Computed values

At the a photodiode's simulation (drift-diffusion, with HSE06's gap and AMSET on r²SCAN's bands) level, Ga2Si2O7 [C2/c] (wavelength: 193, thickness: 2000, diameter: 80, bias: 5, gap: HSE06, bands: semilocal) shows a photodiode cut-off frequency of 0.32 GHz, a quantum efficiency η at λ = 193 nm of 54 %, a bandwidth-efficiency product (BEP) of 0.17 GHz and a saturation photocurrent per unit area of 90.6 A/cm².